{"compound": "iron(II) sulfate", "space_group": "C2/c, monoclinic", "method": "DFT (PBEsol)", "photon energy at which the absorption coefficient reaches 10 μm⁻¹ [eV]": 3.281, "reflectivity at 589 nm [%]": 7.847, "real part of the complex refractive index at 589 nm": 1.775, "extinction coefficient at 589 nm": 0.059, "real part of the complex refractive index at 193 nm": 1.932, "extinction coefficient at 193 nm": 0.329}
{"compound": "WCaS4", "space_group": "I4_1/a, tetragonal", "method": "r2SCAN meta-GGA", "photon energy at which the absorption coefficient reaches 10 μm⁻¹ [eV]": 2.007, "reflectivity at 589 nm [%]": 33.43, "real part of the complex refractive index at 589 nm": 3.619, "extinction coefficient at 589 nm": 0.642, "real part of the complex refractive index at 193 nm": 1.688, "extinction coefficient at 193 nm": 1.701}
{"compound": "Au2AlGaSe4", "space_group": "I-4", "method": "HLE17", "photon energy at which the absorption coefficient reaches 10 μm⁻¹ [eV]": 2.082, "reflectivity at 589 nm [%]": 28.32, "real part of the complex refractive index at 589 nm": 3.191, "extinction coefficient at 589 nm": 0.493, "real part of the complex refractive index at 193 nm": 2.156, "extinction coefficient at 193 nm": 1.446}
{"compound": "GaIn3Sr2S8", "space_group": "P222, orthorhombic", "method": "DD-r2SCANH", "photon energy at which the absorption coefficient reaches 10 μm⁻¹ [eV]": 4.623, "reflectivity at 589 nm [%]": 14.94, "real part of the complex refractive index at 589 nm": 2.260, "extinction coefficient at 589 nm": 0.000, "real part of the complex refractive index at 193 nm": 2.632, "extinction coefficient at 193 nm": 1.299}
{"compound": "NaKRbAs", "space_group": "P6_3mc, hexagonal", "system": "keeping the RbKNaSb lattice", "method": "HSEsol", "photon energy at which the absorption coefficient reaches 10 μm⁻¹ [eV]": 1.718, "reflectivity at 589 nm [%]": 37.15, "real part of the complex refractive index at 589 nm": 3.049, "extinction coefficient at 589 nm": 1.735, "real part of the complex refractive index at 193 nm": 0.875, "extinction coefficient at 193 nm": 0.594}
{"compound": "SnMg2SiN4", "space_group": "I-42m, tetragonal", "system": "uniaxial strain ε = +1% along [001]", "method": "DFT (PBEsol)", "photon energy at which the absorption coefficient reaches 10 μm⁻¹ [eV]": 3.345, "reflectivity at 589 nm [%]": 19.76, "real part of the complex refractive index at 589 nm": 2.594, "extinction coefficient at 589 nm": 0.118, "real part of the complex refractive index at 193 nm": 2.463, "extinction coefficient at 193 nm": 1.186}